Simulation summary

copper(I) dicyanamide [Pnma] | PET-OMat-S (machine-learned potential) (remark: doubtful: it relaxed to a cell whose proportions differ from the given one's by over 8%) | unit cell volume 448.9 Å³ | number of atoms in the cell 24